Calculated properties

1. tetragonal BaZnO [I4/mmm]: r²SCAN cell volume (Z = 16) 926.4 Å³
2. cubic perovskite caesium calcium fluoride: r2SCAN+D3(BJ) unit cell volume 91.66 Å³, number of atoms in the cell 5
3. HfZr3N [Pmn21]: r²SCAN volume of the unit cell 192.0 Å³, number of formula units Z 2, volume per atom 19.20 Å³
4. hexagonal Nb$_{2}$SiC [P6$_{3}$/mmc]: r²SCAN volume of the unit cell (Z = 2) 111.4 Å³
5. Na3PS4 [Pmn21]: r2SCAN+rVV10 cell volume V 405.6 Å³, number of atoms in the cell 16
6. cubic aluminium antimonide: PET-OMAD-S+D3(BJ) (machine-learned potential) unit cell volume (8 atoms) 225.6 Å³, volume per atom 28.20 Å³
7. orthorhombic In$_{2}$Ga$_{6}$As$_{3}$PSb$_{4}$ [Fmm2]: GGA-PBEsol unit cell volume 1702 Å³, number of formula units Z 4
8. ZrAgZn [P4/nmm]: r²SCAN volume of the conventional unit cell 107.2 Å³, number of formula units Z 2